DFT results

Task: estimate the SevenNet-0 (machine-learned potential) result for Rb2AgRhF6 (Fm-3m, no. 225).
Answer: cell volume V 694.2 Å³ and number of formula units Z 4

Task: estimate the PBE+D3(BJ) result for delta-GaSe.
Answer: cell volume V 393.8 Å³ and number of formula units Z 8

Task: estimate the r²SCAN result for Ca2Zn7 (R-3m).
Answer: cell volume V (hexagonal axes) 963.9 Å³, number of formula units Z 6 and volume per atom 17.85 Å³

Q: What does PBE give for BaSnF6 (R-3, no. 148)?
A: The cell volume V (hexagonal axes) is 556.0 Å³ and the number of atoms in the cell is 24.

Task: estimate the LAK result for PtPdNi2Si2 (P4mm, no. 99).
Answer: cell volume V (Z = 1) 78.44 Å³

Q: What does PBEsol give for HfZr2NbO8 (R-3m, no. 166)?
A: The cell volume V (hexagonal axes) is 381.0 Å³ and the number of atoms in the cell is 36.

Q: What does BEEF-vdW give for LaZn3Ge (I4mm, no. 107)?
A: The cell volume V is 201.5 Å³ and the number of formula units Z is 2.

Task: estimate the r²SCAN result for CaMn6As4 (P-6m2, no. 187).
Answer: cell volume V (11 atoms) 190.1 Å³ and volume per atom 17.28 Å³

Task: estimate the r²SCAN result for Ca10Al6Si13N30 (P1, no. 1).
Answer: cell volume V (Z = 1) 687.9 Å³

Q: What does r²SCAN+rVV10 give for BaYb4Si5 (Cmcm)?
A: The cell volume V (40 atoms) is 929.6 Å³.

Task: estimate the HSE06 result for pyrochlore In2Ge2O7.
Answer: cell volume V (88 atoms) 917.8 Å³

Q: What does LDA give for CsNaPdO2 (C2/m, no. 12)?
A: The cell volume V is 352.1 Å³ and the number of atoms in the cell is 20.

Task: estimate the HISS result for Ta3IrNi2 (P4/mmm, no. 123).
Answer: cell volume V 87.35 Å³, number of atoms in the cell 6 and volume per atom 14.56 Å³

Task: estimate the BEEF-vdW result for MgLu2O4 (Imma, no. 74).
Answer: cell volume V (Z = 4) 385.7 Å³ and volume per atom 13.78 Å³

Task: estimate the r²SCAN+U result for LiVSiO4 (Pnma, no. 62).
Answer: cell volume V 277.5 Å³, number of atoms in the cell 28 and volume per atom 9.910 Å³

Task: estimate the rev-vdW-DF2 result for Cs2AgBiCl6 double perovskite (Fm-3m, no. 225).
Answer: cell volume V (Z = 4) 1250 Å³

Q: What does r²SCAN give for NiSbAs (Pmn21)?
A: The cell volume V is 111.6 Å³, the number of atoms in the cell is 6 and the volume per atom is 18.60 Å³.

Task: estimate the PBEsol result for InGaPSb (Pm, no. 6).
Answer: cell volume V 214.4 Å³ and number of formula units Z 2

Task: estimate the r²SCAN+U result for Cu7ZnCr8O32 (P-1, no. 2).
Answer: cell volume V 564.0 Å³, number of atoms in the cell 48 and volume per atom 11.75 Å³

Task: estimate the N12 result for ordered Mo0.5W0.5O3 (P1, no. 1) (remark: doubtful).
Answer: cell volume V (8 atoms) 111.2 Å³

Q: What does r²SCAN give for HfVGe (I4/mmm, no. 139)?
A: The cell volume V is 199.2 Å³ and the number of atoms in the cell is 12.

Task: estimate the PET-OMat-S (machine-learned potential) result for ordered Cd0.5Zn0.5Se (R3m, no. 160).
Answer: cell volume V (hexagonal axes, 12 atoms) 320.3 Å³ and volume per atom 26.70 Å³

Q: What does r²SCAN give for SrMgZnSi2 (I-4, no. 82)?
A: The cell volume V (Z = 8) is 826.6 Å³ and the volume per atom is 20.67 Å³.

Q: What does PBEsol give for rhombohedral LiNbO3 (R3c, no. 161)?
A: The cell volume V (hexagonal axes) is 315.2 Å³ and the number of atoms in the cell is 30.

Task: estimate the PET-MAD-S 1.6 (machine-learned potential) result for Cs2NaAsCl6 (Fm-3m, no. 225).
Answer: cell volume V (40 atoms) 1165 Å³

Q: What does r²SCAN give for LiCu4FeO8 (R3m, no. 160)?
A: The cell volume V (hexagonal axes) is 412.4 Å³ and the number of atoms in the cell is 42.

Q: What does PBE give for Mg2ZnHgSeTe3 (Aem2)?
A: The cell volume V is 1020 Å³ and the number of formula units Z is 4.

Task: estimate the PBE+U result for Ba3ScMnO6 (C2/c, no. 15).
Answer: cell volume V 699.2 Å³ and number of formula units Z 4

Task: estimate the PBE+U result for K2Fe2O3F2 (C2/m).
Answer: cell volume V 652.7 Å³, number of formula units Z 4 and volume per atom 18.13 Å³

Task: estimate the r²SCAN+rVV10 result for sulvanite Cu3NbTe4.
Answer: cell volume V (8 atoms) 212.6 Å³

Q: What does r²SCAN+rVV10 give for filled beta-cristobalite-type CsTaN2 (Fd-3m, no. 227)?
A: The cell volume V (32 atoms) is 695.7 Å³ and the volume per atom is 21.74 Å³.

Task: estimate the r²SCAN result for Ba2RhPd4Sb3 (P-4m2, no. 115).
Answer: cell volume V (Z = 1) 234.3 Å³